Calculated properties

r2SCAN meta-GGA run on Ge3SiTe5 (#14) finished: ΔH_f = -0.07 eV atom⁻¹